We ran DFT-r2SCAN on chalcopyrite MgSiP2 (remark: signs depend on the cell's orientation) and found that its electrooptic constant r63 is -2.39 pm/V and its electrooptic constant r41 is -2.35 pm/V.
We ran DFT-r2SCAN on ScNbO4 in Pnc2 (remark: signs depend on the cell's orientation) and found that its electrooptic constant r42 is 6.29 pm/V, its electrooptic constant r33 is 6.07 pm/V, its electrooptic constant r23 is 4.71 pm/V, its electrooptic constant r51 is 2.52 pm/V and its electrooptic constant r13 is 2.21 pm/V.
When monoclinic ordered Ga0.75Al0.25N in Cm is calculated with DFT-r2SCAN (remark: signs depend on the cell's orientation), the electrooptic constant r53 is 0.21 pm/V, the electrooptic constant r23 is -0.09 pm/V, the electrooptic constant r42 is 0.05 pm/V and the electrooptic constant r31 is -0.01 pm/V.
We ran DFT-r2SCAN on c-Zr3N4 in I-43d (remark: signs depend on the cell's orientation) and found that its electrooptic constant r41 is 1.21 pm/V.
We ran r2SCAN and r2SCAN+rVV10 on Cd2TeSe in P-4m2 (remark: signs depend on the cell's orientation) and found that its electrooptic constant r51 is -4.61 pm/V and its electrooptic constant r13 is -4.48 pm/V.
We ran DFT-r2SCAN on HgZnS2 in Pmn21 (remark: signs depend on the cell's orientation) and found that its electrooptic constant r33 is 7.63 pm/V, its electrooptic constant r51 is -4.25 pm/V, its electrooptic constant r13 is -4.15 pm/V, its electrooptic constant r23 is -2.17 pm/V and its electrooptic constant r42 is -1.74 pm/V.
When orthorhombic KGeON in Pca21 is calculated with DFT-r2SCAN (remark: signs depend on the cell's orientation), the electrooptic constant r33 is -0.78 pm/V, the electrooptic constant r13 is 0.71 pm/V, the electrooptic constant r51 is 0.51 pm/V, the electrooptic constant r23 is 0.42 pm/V and the electrooptic constant r42 is 0.40 pm/V.
When orthorhombic Sr2SnS4 in Ama2 is calculated with r2SCAN and r2SCAN+rVV10 (remark: signs depend on the cell's orientation), the electrooptic constant r42 is 2.99 pm/V, the electrooptic constant r23 is 2.42 pm/V, the electrooptic constant r13 is -2.35 pm/V, the electrooptic constant r33 is 2.02 pm/V and the electrooptic constant r51 is -1.72 pm/V.
We ran r2SCAN and r2SCAN+rVV10 on monoclinic SrSn3Se4 in Pm (remark: signs depend on the cell's orientation) and found that its electrooptic constant r13 is 2.75 pm/V, its electrooptic constant r23 is -2.46 pm/V, its electrooptic constant r42 is -1.37 pm/V and its electrooptic constant r51 is 1.15 pm/V.
When tetragonal Nb2Co2AlSb in I-42d is calculated with DFT-r2SCAN (remark: signs depend on the cell's orientation), the electrooptic constant r63 is 1.83 pm/V and the electrooptic constant r41 is 1.78 pm/V.
We ran DFT-r2SCAN on Na2CdGe2S6 in Cc (remark: signs depend on the cell's orientation) and found that its electrooptic constant r62 is 1.60 pm/V, its electrooptic constant r51 is -1.14 pm/V, its electrooptic constant r21 is 1.09 pm/V, its electrooptic constant r53 is -0.90 pm/V, its electrooptic constant r33 is 0.89 pm/V and its electrooptic constant r11 is 0.88 pm/V.
When orthorhombic Bi3InS6 in Cmc21 is calculated with r2SCAN and r2SCAN+rVV10 (remark: signs depend on the cell's orientation), the electrooptic constant r42 is -13.2 pm/V, the electrooptic constant r51 is -9.04 pm/V, the electrooptic constant r33 is 8.70 pm/V, the electrooptic constant r13 is -7.75 pm/V and the electrooptic constant r23 is -4.90 pm/V.
When tetragonal AgInS2 is calculated with DFT-r2SCAN (remark: signs depend on the cell's orientation), the electrooptic constant r41 is -3.50 pm/V and the electrooptic constant r63 is -3.49 pm/V.
We ran r2SCAN and r2SCAN+rVV10 on monoclinic InSbSe in Cm (remark: signs depend on the cell's orientation) and found that its electrooptic constant r62 is -1.24 pm/V, its electrooptic constant r53 is 1.07 pm/V, its electrooptic constant r11 is 0.58 pm/V and its electrooptic constant r31 is 0.20 pm/V.
We ran DFT-r2SCAN on Ca4O(PO4)2 in P21 (remark: signs depend on the cell's orientation) and found that its electrooptic constant r41 is 0.50 pm/V, its electrooptic constant r22 is -0.46 pm/V, its electrooptic constant r43 is -0.26 pm/V, its electrooptic constant r61 is 0.14 pm/V, its electrooptic constant r12 is 0.11 pm/V and its electrooptic constant r63 is 0.03 pm/V.
When rhombohedral ordered Ba0.5Sr0.5Te0.5Se0.5 in R3m is calculated with r2SCAN and r2SCAN+rVV10 (remark: signs depend on the cell's orientation), the electrooptic constant r51 is 0.29 pm/V, the electrooptic constant r13 is 0.27 pm/V, the electrooptic constant r22 is -0.17 pm/V and the electrooptic constant r33 is 0.12 pm/V.
We ran DFT-r2SCAN on monoclinic SbO2F in Cc (remark: signs depend on the cell's orientation) and found that its electrooptic constant r31 is -1.94 pm/V, its electrooptic constant r11 is -1.90 pm/V, its electrooptic constant r33 is -1.73 pm/V, its electrooptic constant r53 is -0.98 pm/V, its electrooptic constant r21 is -0.92 pm/V and its electrooptic constant r62 is 0.52 pm/V.
When orthorhombic RbB5O6(OH)4·2H2O in Aea2 is calculated with r2SCAN and r2SCAN+rVV10 (remark: signs depend on the cell's orientation), the electrooptic constant r42 is -1.03 pm/V, the electrooptic constant r23 is -0.82 pm/V, the electrooptic constant r33 is 0.74 pm/V, the electrooptic constant r51 is 0.14 pm/V and the electrooptic constant r13 is 0.09 pm/V.
We ran DFT-r2SCAN on tetragonal ZnBeS2 in P-4m2 (remark: signs depend on the cell's orientation) and found that its electrooptic constant r51 is 0.78 pm/V and its electrooptic constant r13 is 0.54 pm/V.
When trigonal Sr3Al3Ge2SbO14 in P321 is calculated with DFT-r2SCAN (remark: signs depend on the cell's orientation), the electrooptic constant r11 is 1.21 pm/V and the electrooptic constant r41 is 0.20 pm/V.
When rhombohedral Tl3SbS3 in R3m is calculated with r2SCAN and r2SCAN+rVV10 (remark: signs depend on the cell's orientation), the electrooptic constant r51 is 1.91 pm/V, the electrooptic constant r33 is -1.56 pm/V, the electrooptic constant r13 is 1.24 pm/V and the electrooptic constant r22 is 0.37 pm/V.
When hexagonal ordered W0.5Mo0.5Se2 in P-6m2 is calculated with r2SCAN and r2SCAN+rVV10 (remark: signs depend on the cell's orientation), the electrooptic constant r22 is 0.19 pm/V.
We ran r2SCAN and r2SCAN+rVV10 on ZnGaAlTe2Se2 in P1 (remark: signs depend on the cell's orientation) and found that its electrooptic constant r53 is 0.59 pm/V, its electrooptic constant r42 is -0.58 pm/V, its electrooptic constant r32 is 0.58 pm/V, its electrooptic constant r23 is -0.56 pm/V, its electrooptic constant r51 is 0.46 pm/V and its electrooptic constant r13 is 0.44 pm/V.
We ran DFT-r2SCAN on wurtzite ZnSe in P63mc (remark: signs depend on the cell's orientation) and found that its electrooptic constant r33 is -2.68 pm/V, its electrooptic constant r13 is 1.24 pm/V and its electrooptic constant r51 is 1.19 pm/V.